Calculated properties

formula & space group & system & method & result \\
\hline
AgIn2PSe2 & I-4m2 & - & derived from AMSET without the carriers' screening of phonons (r2SCAN's bands fitted to HSE06's, with spin-orbit coupling), and from the phonons' Boltzmann equation (r2SCAN+rVV10) & peak n-type ZT at 600 K with the lattice thermal conductivity scaled from 300 K 0.55 \\
Ca₅Al₂Si₃O₁₄ & C2/c, No. 15 & - & r²SCAN & B_0 172 GPa \\
Mo₂Ni₅Ir₂ & P1̄, No. 2 & - & r²SCAN & absorptive part of the interband relative permittivity at 0.5 eV 140; absorptive part of the interband relative permittivity at 0.75 eV 92; absorptive part of the interband relative permittivity at 1 eV 70; absorptive part of the interband relative permittivity at 1.25 eV 52; absorptive part of the interband relative permittivity at 1.5 eV 44; absorptive part of the interband relative permittivity at 2 eV 38 \\
CuBe₂GaSe₄ & I4̄, No. 82 & - & r2SCAN+rVV10 & formation energy per atom -0.7 eV atom⁻¹ \\
ordered Mg₀.₂Cd₀.₈Se₀.₄Te₀.₆ & Cm, No. 8 & neutral Se-on-Te antisite defect (Se_Te) (next to 3 Cd and 1 Mg), 30 atoms/cell & GGA-PBEsol & computed width of the largest electronic gap close to E_F 0.693 eV; computed HOMO-LUMO energy gap ΔE_HL 0.693 eV \\
NiCo₆Ag & P4/mmm, No. 123 & at 3 GPa & GGA-PBEsol & volume 11 Å^3/atom \\
Mg₂SiSe₄ & I4̄2m, No. 121 & for T = 600 K & r2SCAN+rVV10 & wavenumber below which vibrational modes carry 50% of the heat current 38 1/cm; wavenumber below which vibrational modes carry 90% of the heat current 117 1/cm \\
HfNbRuCu & Pmmm, No. 47 & - & optB88-vdW & electronic density of states near the Fermi level (within about 0.2 eV) 0.626 states/eV per atom; mean Fermi velocity ⟨v_F⟩ 4.570 10⁵ m/s \\